crystal & space group & system & method & remark & result \\
\hline
InZnBa₂ & P4/mmm & - & r2SCAN meta-GGA & - & field gradient Vzz (Ba) -4.80 ×10²¹ V/m²; field gradient's asymmetry (Ba) 0.54; quadrupole coupling size (Ba) 27.4 MHz; highest NQR line (Ba) 14.4 MHz; field gradient Vzz (Zn) -1.18 ×10²¹ V/m²; field gradient's asymmetry (Zn) 0.00 \\
PdRhSr₂Ba₆ & Fm3̄m & - & r2SCAN meta-GGA & - & cohesive energy 2.74 eV/atom; density 3.98 g/cm³ \\
TaRb₂Br₄Cl₂ & C2/m & - & r2SCAN+rVV10 & - & band centre from the valence band top (filled shells, Cl 3p) -4.54 eV \\
cubic LaAlO₃(110) covered by tetragonal CsAuCl₃(112) & - & - & r2SCAN+rVV10 & - & work of separation 0.51 J/m²; shortest distance across 2.60 Å; interface dipole -0.60 eV \\
PdCo₃Hf₈ & C222 & - & r2SCAN meta-GGA & - & states at Fermi level with spin-orbit coupling 0.63 per eV per atom \\
CoSr₃ON₂ & P4/mmm & - & r2SCAN meta-GGA & - & distance to the next valence band of its spin 0.28 eV \\
CH₈CuN₂O₅P₂ & C2/c & - & r2SCAN+rVV10 & - & nearest neighbours (N–H) 1.01 Å; nearest neighbours (C–O) 1.26 Å; nearest neighbours (H–P) 1.40 Å; nearest neighbours (P–O) 1.52 Å; nearest neighbours (Cu–O) 1.96 Å \\
Sr2MgRh2 & Immm & - & r2SCAN meta-GGA & - & wavelength (dip in reflectance) 510 nm; reflectance (dip in reflectance) 44 % \\
chalcopyrite magnesium germanium arsenide & - & O_As & r2SCAN with HSE06 band edges & - & zero phonon line (electron capture at charge 0) 0.80 eV; relaxation energy (electron capture at charge 0) 0.53 eV; mean phonon energy (electron capture at charge 0) 22 meV; lower bound on the Huang Rhys factor (electron capture at charge 0) 23.7; classical barrier to nonradiative capture (electron capture at charge 0) 0.04 eV \\
ZnSr₃Sb₂O₉ & P3̄m1 & holes & HSE06 + SOC & - & highest power factor over relaxation time (300 K) 40 ×10¹⁰ W/(m K² s); highest power factor over relaxation time (600 K) 64 ×10¹⁰ W/(m K² s); highest power factor over relaxation time (900 K) 75 ×10¹⁰ W/(m K² s) \\
RhIrCa₂N₂ & Pmmm & - & r2SCAN meta-GGA & - & formation energy -0.74 eV per atom \\
Pd2Au5In4 & P2/m & - & r2SCAN meta-GGA & - & interband ε2 (3 eV) 7.2; interband ε2 (5 eV) 5.4 \\
UBa₂Na₂O₂S₄ & P1̄ & neutral V_Na, μ_Na at the Na-rich limit & r2SCAN meta-GGA & - & unrelaxed formation energy 3.90 eV; change of net moment 0.9 μB \\
MnVZr₂ & R3̄m & - & r2SCAN meta-GGA & doubtful & elastic constant C44 23.89 GPa; highest zone-centre vibration of the computed cell 201.5 cm⁻¹; Poisson's ratio (Hill average) 0.351; longitudinal speed of sound in a polycrystal 4.375 km/s; transverse speed of sound in a polycrystal 2.096 km/s; elastic Debye temperature 262.0 K \\
Ti₃CS₃ & P2₁/m & - & r2SCAN meta-GGA & - & wavelength (dip in reflectance) 420 nm; reflectance (dip in reflectance) 31 % \\
YCo2AsN & Cmcm & - & r2SCAN meta-GGA & - & log moment slope with log volume 2.27; hydrostatic bulk modulus 159 GPa \\